With r2SCAN, we obtain for CaRhGa<sub>5</sub> (P4/mmm, tetragonal) an energy above the ground-state hull of 66 meV atom⁻¹, an E<sub>coh</sub> of 3.58 eV per atom, a total DOS at the Fermi energy of 0.29 per eV per atom, a band value of the electronic specific heat coefficient of 4.83 mJ/(mol K²) and a theoretical density of 6.42 g/cm^3. Calculations on Pd<sub>5</sub>AuP (P4/mmm, tetragonal) with PBEsol+DMFT yield a Sommerfeld coefficient γ of 7.525 mJ/(mol K²). Calculations on Li3Sc2HfS6 (C2/m) with r2SCAN yield an energy above the ground-state hull of 10 meV atom⁻¹, an E<sub>coh</sub> of 4.99 eV per atom, a total DOS at the Fermi energy of 0.29 per eV per atom, a band value of the electronic specific heat coefficient of 8.3 mJ/(mol K²), a theoretical density of 3.77 g/cm^3 and a ΔH<sub>f</sub> (incl. SOC) of -1.914 eV per atom. Calculations on NbV3Pd8 (C2/m) with PBEsol+DMFT yield a Sommerfeld coefficient γ of 29.65 mJ/(mol K²). With r2SCAN, we obtain for BaCaCuO3 (C2/m) an entropy of lattice vibrations at 50 K of 9.6 J/(mol K), an entropy of lattice vibrations at 100 K of 39.0 J/(mol K), an entropy of lattice vibrations at 200 K of 99.6 J/(mol K), an entropy of lattice vibrations at 298 K of 147.6 J/(mol K), an entropy of lattice vibrations at 600 K of 243.6 J/(mol K) and an entropy of lattice vibrations at 1000 K of 318.0 J/(mol K). Calculations on BaAl<sub>4</sub> (I4/mmm, tetragonal) with r2SCAN yield an energy above the ground-state hull of 316 meV atom⁻¹, an E<sub>coh</sub> of 3.24 eV per atom, a total DOS at the Fermi energy of 0.37 per eV per atom, a band value of the electronic specific heat coefficient of 4.30 mJ/(mol K²) and a theoretical density of 3.44 g/cm^3. As measured, BaAl4 (I4/mmm) has a density of 3.54 g/cm³ (X-ray density). With r2SCAN, we obtain for ScAg<sub>6</sub>Zn<sub>5</sub> (Cmmm, orthorhombic) an energy above the ground-state hull of 70 meV atom⁻¹, an E<sub>coh</sub> of 2.45 eV per atom, a total DOS at the Fermi energy of 0.31 per eV per atom, a band value of the electronic specific heat coefficient of 8.8 mJ/(mol K²) and a theoretical density of 8.70 g/cm^3. With r2SCAN+U, we obtain for BaCu<sub>3</sub>Pd<sub>4</sub>O<sub>12</sub> (Im-3, cubic) an energy above the ground-state hull of 52 meV atom⁻¹, a total DOS at the Fermi energy of 0.18 per eV per atom, a band value of the electronic specific heat coefficient of 8.6 mJ/(mol K²) and a theoretical density of 7.31 g/cm^3. Calculations on B<sub>6</sub>C<sub>7</sub>Fe<sub>70</sub>P<sub>17</sub> metallic glass with r2SCAN (remark: a learned potential made the glass) yield a S<sub>vib</sub>(300 K) of 3.09 k_B per atom and a vibrational zero-point energy of 48.0 meV atom⁻¹. With PBEsol+DMFT, we obtain for MoW<sub>3</sub>N<sub>4</sub> (Amm2, orthorhombic) a Sommerfeld coefficient γ of 10.240 mJ/(mol K²). With r2SCAN, we obtain for La<sub>2</sub>PdPt<sub>4</sub>Sb<sub>3</sub> (P-4m2, tetragonal) an energy above the ground-state hull of 40 meV atom⁻¹, an E<sub>coh</sub> of 5.17 eV per atom, a total DOS at the Fermi energy of 0.45 per eV per atom, a band value of the electronic specific heat coefficient of 10.7 mJ/(mol K²), a theoretical density of 11.52 g/cm^3 and a ΔH<sub>f</sub> (incl. SOC) of -0.913 eV per atom. Calculations on Ca<sub>3</sub>GeN (Pm-3m, cubic) with r2SCAN yield an energy above the ground-state hull of 0.0 meV atom⁻¹, an E<sub>coh</sub> of 3.85 eV per atom, a total DOS at the Fermi energy of 0.59 per eV per atom, a band value of the electronic specific heat coefficient of 6.90 mJ/(mol K²) and a theoretical density of 3.12 g/cm^3. Calculations on K<sub>3</sub>Ce<sub>3</sub>MgSe<sub>8</sub> (R-3m, rhombohedral) with r2SCAN+rVV10 yield an energy above the ground-state hull of 67 meV atom⁻¹, an E<sub>coh</sub> of 4.38 eV per atom, a total DOS at the Fermi energy of 0.94 per eV per atom, a band value of the electronic specific heat coefficient of 33.0 mJ/(mol K²) and a theoretical density of 4.28 g/cm^3. Calculations on PdCo<sub>2</sub>NiGe<sub>2</sub> (11-20) (P3m1, trigonal) (4.0 Å film) with PBEsol+DMFT yield a Sommerfeld coefficient γ of 61.14 mJ/(mol K²). With r2SCAN, we obtain for CrFeRu2 (Amm2) an energy above the ground-state hull of 166 meV atom⁻¹, an E<sub>coh</sub> of 5.02 eV per atom, a total DOS at the Fermi energy of 0.94 per eV per atom, a band value of the electronic specific heat coefficient of 8.84 mJ/(mol K²) and a theoretical density of 9.95 g/cm^3. Calculations on Ag<sub>3</sub>Sn alloyed with Cu at 4 of 18 Ag positions and In at 2 of 6 Sn positions with r2SCAN yield a volume change vs. the unreacted elements of -6.01 %, a ΔH<sub>f</sub> of 0.0117 eV/atom and an E<sub>hull</sub> (compound itself excluded from the hull) of 0.0442 eV/atom. Calculations on MgHg<sub>2</sub>Te<sub>3</sub> (Cmc2<sub>1</sub>, orthorhombic) with r2SCAN+rVV10 yield an entropy of lattice vibrations at 50 K of 78.0 J/(mol K), an entropy of lattice vibrations at 100 K of 147.0 J/(mol K), an entropy of lattice vibrations at 200 K of 237.6 J/(mol K), an entropy of lattice vibrations at 298 K of 294.6 J/(mol K), an entropy of lattice vibrations at 600 K of 397.2 J/(mol K) and an entropy of lattice vibrations at 1000 K of 473.4 J/(mol K). With r2SCAN, we obtain for Rb (I4/mmm, tetragonal) an energy above the ground-state hull of 0.0 meV atom⁻¹, an E<sub>coh</sub> of 0.75 eV per atom, a total DOS at the Fermi energy of 0.84 per eV per atom, a band value of the electronic specific heat coefficient of 1.98 mJ/(mol K²) and a theoretical density of 1.50 g/cm^3. In experiments on Rb (Im-3m), the cohesive energy is 86 kJ/mol (sublimation enthalpy) and the Sommerfeld coefficient is 2.43 mJ/(mol K²). In experiments on Rb (body-centered cubic, Im-3m), the density is 1.532 g/cm³. Calculations on VMoPd10 (C2/m) with PBEsol+DMFT yield a Sommerfeld coefficient γ of 45.24 mJ/(mol K²). Calculations on PtCoAl (C2/m, monoclinic) with PBEsol+DMFT yield a Sommerfeld coefficient γ of 22.638 mJ/(mol K²). With r2SCAN+U, we obtain for EuCr(PO<sub>4</sub>)<sub>2</sub> (C2/c, monoclinic) an energy above the ground-state hull of 2 meV atom⁻¹, a total DOS at the Fermi energy of 0.43 per eV per atom, a band value of the electronic specific heat coefficient of 12.2 mJ/(mol K²) and a theoretical density of 4.56 g/cm^3. Calculations on AlPS<sub>2</sub>Se<sub>2</sub> (P1, triclinic) with PET-OMAD-S (machine-learned potential) yield a lowest optical phonon frequency at Γ (imaginary shown as negative) of 68.48 cm-1, a linear CTE α<sub>avg</sub> (300 K) of 16.48 ppm/°C, a mean Gruneisen parameter ⟨γ⟩ (300 K) of 0.695, a C<sub>P</sub>(T = 300 K) of 131.70 J/(mol K) and a S(298.15 K) of 180.54 J/(mol K). With PBEsol+DMFT, we obtain for FeTi<sub>2</sub>Si<sub>2</sub> (P4/mbm, tetragonal) (+0.5% biaxial strain in the (100) plane) a Sommerfeld coefficient γ of 18.140 mJ/(mol K²). Calculations on Ti<sub>2</sub>Ir (Cmcm, orthorhombic) with r2SCAN yield an energy above the ground-state hull of 20 meV atom⁻¹, an E<sub>coh</sub> of 6.26 eV per atom, a total DOS at the Fermi energy of 0.60 per eV per atom, a band value of the electronic specific heat coefficient of 4.23 mJ/(mol K²), a theoretical density of 10.48 g/cm^3 and a ΔH<sub>f</sub> (incl. SOC) of -0.758 eV per atom.